Calculations on electrons as charge carriers in orthorhombic cesium selenide (Cs$_{2}$Se$_{3}$) in Cmc2$_{1}$ with r2SCAN + SOC (remark: The undoped crystal's own electrons and holes change the coefficient by 10 μV/K or more up to 10¹⁸ per cm³ at 900 K, and the second set's often at heavier doping and lower temperature too. Those values hang on the gap, and on giving electrons and holes the same relaxation time. r2SCAN usually makes a gap too narrow. HSE06 gives these bands a gap of 1.63 eV) yield a Seebeck coefficient α for a doping density of 1e+18/cm³ at 600 K of -553 μV/K, a Seebeck coefficient α for a doping density of 1e+19/cm³ at 600 K of -356 μV/K, a Seebeck coefficient α for a doping density of 1e+20/cm³ at 600 K of -172 μV/K and a Seebeck coefficient α for a doping density of 1e+21/cm³ at 600 K of -42 μV/K.
Calculations on monoclinic PuH$_{2}$CP$_{2}$O$_{6}$ in C2/m with r2SCAN+U yield an electron occupation of the 6d subshell per plutonium atom of 1.3, an occupied Pu 6d band centre relative to the VBM of -3.84 eV, an electron occupation of the 5f subshell per plutonium atom of 4.7, an occupied Pu 5f band centre relative to the VBM of -1.38 eV, an electron occupation of the 1s subshell per hydrogen atom of 0.6 and an occupied H 1s band centre relative to the VBM of -4.41 eV.